BaVAg6 [C2/m] by r2SCAN → volume of the unit cell 3381 Å³, number of atoms in the cell 160, volume per atom 21.13 Å³
Si2AsNO [P21] by HSE06 → unit cell volume 155.5 Å³, number of formula units Z 2